Within r²SCAN, Re6RhPt (P-6m2) is found to have a distance to the convex hull of 0.0 meV/atom, a cohesive energy of the solid of 7.27 eV/atom, a DOS at the Fermi level of 0.51 per eV per atom, a bare electronic specific heat coefficient γ of 9.68 mJ/(mol K²), a calculated density of 20.21 g/cc and a formation energy E_f calculated with spin–orbit coupling (SOC) of -0.203 eV/atom.

Cu3Sn with In on 4 of 10 Sn sites was studied in r²SCAN, where its ΔV/V on formation from the elements equals -9.12 %, its heat of formation (ΔH_form) equals -0.00595 eV/atom and its decomposition energy (compound minus competing phases) equals 0.022 eV/atom.